Calculated properties

When Mg6As (space group P-3, No. 147) is calculated with DFT-r2SCAN, the crystal density is 2.25 g cm⁻³, the decomposition energy ΔEd (compound minus competing phases) is 92 meV atom⁻¹, the energy of cohesion is 2.07 eV/atom and the density of states at the Fermi energy is 0.33 per eV per atom. We ran DFT-r2SCAN on CsCuS2 (space group Cmcm, No. 63) and found that its crystal density is 3.19 g cm⁻³ and its energy of cohesion is 3.34 eV/atom. When HfTe5 (space group Cmcm, No. 63) is calculated with vdW-DF3-opt2, the crystal density is 5.81 g cm⁻³, the decomposition energy ΔEd (compound minus competing phases) is 42 meV atom⁻¹ and the density of states at the Fermi energy is 0.11 per eV per atom. As measured, HfTe5 (Cmcm) has a density of 6.858 g/cm³ (X-ray lattice constants). We ran DFT-r2SCAN on amorphous cobalt-zirconium (88 at.% Co and 12 at.% Zr) (remark: a learned potential made the glass) and found that its mass per unit volume is 8.534 g cm⁻³ and its formation energy E_f is 0.008 eV/atom. We ran DFT-r2SCAN on Dy2NiSi6 (space group Cmce) and found that its crystal density is 5.91 g cm⁻³, its decomposition energy ΔEd (compound minus competing phases) is 15 meV atom⁻¹ and its density of states at the Fermi energy is 0.20 per eV per atom. We ran r2SCAN+rVV10 on ScMoSbO6 (space group Pbca, No. 61) and found that its crystal density is 5.09 g cm⁻³, its decomposition energy ΔEd (compound minus competing phases) is 35 meV atom⁻¹ and its energy of cohesion is 5.78 eV/atom. When Mn2HfSe4 (space group P21/m) is calculated with r2SCAN+rVV10, the crystal density is 6.53 g cm⁻³, the decomposition energy ΔEd (compound minus competing phases) is 5 meV atom⁻¹ and the energy of cohesion is 4.68 eV/atom. When ordered RbTe0.5Se1.5 (space group P2_13, No. 198) is calculated with r2SCAN+rVV10, the crystal density is 4.24 g cm⁻³, the decomposition energy ΔEd (compound minus competing phases) is 49 meV atom⁻¹ and the energy of cohesion is 2.85 eV/atom. When CoGaO3 (space group C2/m, No. 12) (spin-paired calculation) is calculated with r2SCAN+U, the crystal density is 6.02 g cm⁻³. We ran DFT-r2SCAN on Sr3Nb2CS4 (space group P21/c) and found that its crystal density is 4.29 g cm⁻³, its decomposition energy ΔEd (compound minus competing phases) is 72 meV atom⁻¹, its energy of cohesion is 5.56 eV/atom and its density of states at the Fermi energy is 0.17 per eV per atom. When amorphous Hf-Si-Al-O (cation ratio Hf:Si:Al = 66:25:9) is calculated with r2SCAN+rVV10 (remark: a learned potential made the glass), the mass per unit volume is 7.194 g cm⁻³, the E is 119.369 GPa, the average cation coordination number is 5.517, the mean bond length ⟨d⟩ is 1.993 Å and the formation energy E_f is -3.462 eV/atom. When amorphous Y-Zr-La-Hf-O (cation ratio Y:Zr:La:Hf = 26:26:25:23) is calculated with r2SCAN+rVV10 (remark: a learned potential made the glass), the mass per unit volume is 6.462 g cm⁻³, the E is 110.018 GPa, the average cation coordination number is 6.453, the mean bond length ⟨d⟩ is 2.263 Å and the formation energy E_f is -3.758 eV/atom. We ran r2SCAN+rVV10 on NiTeSe5 (space group P1, No. 1) and found that its crystal density is 5.25 g cm⁻³, its decomposition energy ΔEd (compound minus competing phases) is 40 meV atom⁻¹ and its energy of cohesion is 3.10 eV/atom. When amorphous W7Mo3 is calculated with DFT-r2SCAN (remark: a learned potential made the glass), the mass per unit volume is 15.977 g cm⁻³, the average CN is 12.965, the mean bond length ⟨d⟩ is 2.885 Å and the formation energy E_f is 0.382 eV/atom. When amorphous Ta-doped ZrO2 (22 cation % Ta) is calculated with r2SCAN+rVV10 (remark: a learned potential made the glass), the volumetric mass density is 6.14 g cm⁻³. When Tl3Ga5O12 (space group Pc, No. 7) is calculated with r2SCAN+rVV10, the crystal density is 8.11 g cm⁻³, the decomposition energy ΔEd (compound minus competing phases) is 49 meV atom⁻¹ and the energy of cohesion is 4.43 eV/atom. When Zr5Ge3 (space group P6_3/mcm, No. 193) is calculated with DFT-r2SCAN, the crystal density is 7.05 g cm⁻³, the decomposition energy ΔEd (compound minus competing phases) is -13 meV atom⁻¹, the energy of cohesion is 5.89 eV/atom and the density of states at the Fermi energy is 0.42 per eV per atom. Measurements on it find a density of 7.29 g/cm³ (Mn5Si3 type, x-ray density). When Sc3Bi2Te (space group P-3m1) is calculated with DFT-r2SCAN, the crystal density is 7.078 g cm⁻³, the mean distance to the closest neighbouring atom is 2.978 Å, the a is 4.221 Å, the lattice constant c is 10.34 Å and the mean nearest-neighbour (NN) distance of bismuth for a coordination number of 6 is 2.982 Å. When Ti6SiAs (space group Pm-3, No. 200) is calculated with DFT-r2SCAN, the crystal density is 5.203 g cm⁻³, the mean distance to the closest neighbouring atom is 2.546 Å, the a is 4.994 Å and the Ti-site bond length averaged over the 14 nearest neighbours is 2.902 Å. We ran DFT-r2SCAN on ScZr2N2 (space group R-3m, No. 166) and found that its crystal density is 5.93 g cm⁻³, its decomposition energy ΔEd (compound minus competing phases) is 57 meV atom⁻¹, its energy of cohesion is 6.65 eV/atom and its density of states at the Fermi energy is 0.46 per eV per atom. When Hf3GaN (space group Cmcm, No. 63) is calculated with DFT-r2SCAN, the crystal density is 12.63 g cm⁻³, the decomposition energy ΔEd (compound minus competing phases) is -48 meV atom⁻¹, the energy of cohesion is 6.53 eV/atom and the density of states at the Fermi energy is 0.47 per eV per atom. We ran DFT-r2SCAN on AgSiF5 (space group C2/c, No. 15) and found that its crystal density is 4.23 g cm⁻³. We ran DFT-r2SCAN on CaBi3Ge3As5O24 (space group P3, No. 143) and found that its crystal density is 6.41 g cm⁻³, its decomposition energy ΔEd (compound minus competing phases) is 20 meV atom⁻¹ and its energy of cohesion is 4.50 eV/atom. We ran r2SCAN+rVV10 on TaS3 (space group P2_1/m, No. 11) and found that its crystal density is 6.14 g cm⁻³ and its energy of cohesion is 5.35 eV/atom. In experiments on TaS3 (monoclinic, P21/m), the density is 6.2 g/cm³ (X-ray diffraction).